Simulation summary

DFT (PBEsol) gives InAl2NAs2 (I-4m2) (+2% biaxial strain in the (001) plane) a volume of 19.2 Å³ per atom.

DFT (r2SCAN) gives YScO3 (Imma) a volume of 12.5 Å³ per atom.

DFT (r2SCAN) gives Ba3As2P4N8O6 (P-1) (+1.2% uniaxial strain along [001]) a volume of 13.8 Å³ per atom.

PET-MAD-S 1.6 (machine-learned potential) gives RbSbTe2 (R3m) a volume of 38.0 Å³ per atom.

DFT (r2SCAN) gives Y3ZnC (Pm-3m) a volume of 23.3 Å³ per atom.

r2SCAN-L predicts that Si2GeSn (R3m) (+2.4% biaxial strain in the (0001) plane) has a volume of 25.1 Å³ per atom.

r2SCAN+rVV10 gives BaCdSi (P4/nmm) a volume of 27.9 Å³ per atom.

rev-vdW-DF2 gives Zr2TiSn2Se10 (P3m1) (-2.4% uniaxial strain along [1-100]) a volume of 24.8 Å³ per atom.

PET-OMAD-S+D3(BJ) (machine-learned potential) predicts that Al4P3As (R3m) (at 2 GPa) has a volume of 20.0 Å³ per atom.

rev-vdW-DF2 gives PdPtSe2 (R3m) a volume of 19.7 Å³ per atom.

DFT (r2SCAN) predicts that MgZr2Rh (P4mm) (at 6 GPa) has a volume of 18.6 Å³ per atom.

DFT (r2SCAN) gives La3Mn2N3P2 (I4/mmm) a volume of 15.7 Å³ per atom.

rev-vdW-DF2 predicts that Zr2GeSbTe2 (P-4m2) has a volume of 23.3 Å³ per atom.

DFT (r2SCAN) predicts that Li2NdErSe4 (P2/m) has a volume of 23.8 Å³ per atom.

DFT (r2SCAN) predicts that TlCu4F7 (Immm) has a volume of 13.4 Å³ per atom.

DFT (r2SCAN) gives LiNdP4N8 (Pnma) a volume of 11.2 Å³ per atom.

DFT (r2SCAN) predicts that WRe3Fe4P4 (Pmc2_1) has a volume of 11.7 Å³ per atom.

DFT (r2SCAN) gives Y2SeF4 (R-3m) a volume of 14.3 Å³ per atom.

DFT (PBEsol) predicts that NaLi2AlF6 (R-3) has a volume of 10.6 Å³ per atom.

DFT (r2SCAN) predicts that Mg15PdGa32O64 (C2/m) has a volume of 10.2 Å³ per atom.

DFT (LDA) gives MgZnO2 (P-6m2) a volume of 10.7 Å³ per atom.

DFT (r2SCAN) predicts that SrCu2S2 (I4_1/amd) has a volume of 22.1 Å³ per atom.

DFT (r2SCAN) gives CaLaIrCu (Amm2) a volume of 23.5 Å³ per atom.

r2SCAN+rVV10 gives Mn4H7 (P2_1/m) a volume of 8.1 Å³ per atom.